Simulation summary

At the r2SCAN meta-GGA level, Pd3Ga (space group I4/mmm) shows a cell volume of 117.3 Å³ and a number of formula units Z of 2.